Within r²SCAN, ScFeB4 (Pbam, No. 55) is found to have an elastic constant (C44) of 186 GPa, an elastic constant (C55) of 189 GPa and an elastic constant (C66) of 259 GPa.
The Sr 3d5/2 core level of SrMnSbF (P4/nmm, No. 129) was studied in HSE, where its binding energy from the valence band top equals 133.15 eV.
NaGdO2(100) surface (I41/amd, No. 141) (outermost layer NaGdO2, subsurface NaGdO2, from the bulk band edges) was studied in r²SCAN, where its surface electron affinity equals 0.1 eV.
Within r2SCAN+U+rVV10, TiBrCl2 (Amm2) is found to have a distance to the next valence band of its spin of 1.19 eV.
Within r²SCAN, Ag2InGaS4 (I-4, No. 82) is found to have a formation energy of -0.6 eV/atom.
SrGeTeO6 (P312) was studied in SevenNet-l3i5 (machine-learned potential), where its formation energy equals -1.8 eV/atom.
Within r²SCAN, the magnesium–vacancy complex (Mg(Zn)–V(In)) in IGZO (InGaZnO4) (P2/m, No. 10) (an ordered alloy) (remark: Mg_Zn–v_In(-2) can rearrange into a lower defect; Mg_Zn–v_In(-3) can rearrange into a lower defect; Mg_Zn–v_In can rearrange into a lower defect) is found to have a transition level above valence band (-2/-3) of 0.65 eV.
Within r²SCAN, Ti4WIr (P-3m1, No. 164) is found to have a bulk modulus of 180 GPa.
Conduction-band electrons in Sr3Al2N4 (Pnna, No. 52) was studied in r2SCAN + spin-orbit coupling, where its Seebeck coefficient at 900 K (doping 1e+18 per cm³) equals -515 μV/K, its Seebeck coefficient at 900 K (doping 1e+19 per cm³) equals -319 μV/K and its Seebeck coefficient at 900 K (doping 1e+20 per cm³) equals -143 μV/K.
CuGaAl2O5 (C2/m, No. 12) was studied in r²SCAN, where its formation energy equals -2.5 eV/atom.
TaNb2VSe8 (R3m, No. 160) was studied in r2SCAN+rVV10, where its electrons per atom (filled shells, Ta 5d) equals 3.9, its electrons per atom (filled shells, Nb 4d) equals 4.1, its electrons per atom (filled shells, V 3d) equals 3.8, its band centre from the Fermi level (filled shells, V 3d) equals -2.22 eV, its electrons per atom (filled shells, Se 4p) equals 4.3 and its band centre from the Fermi level (filled shells, Se 4p) equals -3.07 eV.
Sr2Cu3AgSn4 (P-4m2, No. 115) was studied in r²SCAN, where its resistivity times mean free path along worst axis equals 19.8 ×10⁻¹⁶ Ω m².
Zr2IrGa3 (P63/mmc, No. 194) was studied in r²SCAN, where its nearest neighbours (Ga–Ga) equals 2.58 Å, its nearest neighbours (Ir–Ga) equals 2.60 Å and its nearest neighbours (Zr–Ga) equals 3.01 Å.
Y4RuPd3 (P4/mmm, No. 123) was studied in r²SCAN, where its shear modulus equals 39.4 GPa, its Young's modulus equals 105 GPa, its Poisson ratio equals 0.33, its density equals 7.71 g/cm³, its hydrostatic bulk modulus equals 102 GPa and its universal anisotropy index equals 0.17.
Within HSE, Sr2InBi5 (I4/mmm, No. 139) (started as I4/mmm) is found to have a computed band gap of 0.0 eV.
A substitutional arsenic impurity at the oxygen site (site 8 of 9) in Magnéli phase Ti5O9 (1 in 18) was studied in r²SCAN (remark: doubtful), where its spin polarisation near the Fermi level equals 33.97 % and its net spin moment of the cell equals 0.995 μB.
Within r2SCAN+rVV10 with HSE06 band edges, Pnnm CaBr2(100) on F-43m InP(110), fit 3 is found to have a valence offset (film less substrate) of -2.03 eV and a conduction offset (film less substrate) of 2.47 eV.
Within r²SCAN, AcRhTcO6 (P312) is found to have an energy above hull of 43 meV/atom, a cohesive energy of 5.59 eV/atom, a density of 6.93 g/cm³ and a formation energy with spin-orbit coupling of -2.008 eV/atom.
Sc2RuPd (P4/mmm) was studied in BEEF-vdW, where its formation energy equals -0.8 eV/atom.
Within HSE12s, Sr2CdGeN (P21/m, No. 11) is found to have a density of states within about 0.2 eV of the Fermi level of 0.383 states/eV per atom.
Within r²SCAN, Na3LaO3 (Pm-3m, No. 221) (gap: own, wavelength: 589, thickness: 500) is found to have a computed height of the onset of absorption above the band gap of 0.17 eV, a computed Kane energy of the transition across the least direct gap of 0.38 eV, a refractive index at 589 nm of 1.90 and a birefringence at 589 nm of 0.000.
Within r²SCAN, the Cu 2p core level of copper zinc silicon selenide (Cu2ZnSiSe4) (Pmn21, No. 31) (reference: copper, in space group 225) is found to have a binding energy from the valence band top of 932.47 eV, a binding energy shift of -0.23 eV, an initial state part of the shift of -1.36 eV and a screening part of the shift of 1.12 eV.
Within r²SCAN, BaB2S3O13 (Pnma) is found to have a volume of 13 Å³/atom.
Within r²SCAN, TbRh2B2C (I4/mmm, No. 139) (remark: metallic, and in good metals electrons carry most of the heat) is found to have a bulk over shear modulus of 3.83, a longitudinal sound speed of 5.68 km/s, a transverse sound speed of 2.50 km/s, a mean sound speed of 2.82 km/s, a Debye temperature of 364 K and a minimum lattice thermal conductivity of 1.1 W/(m K).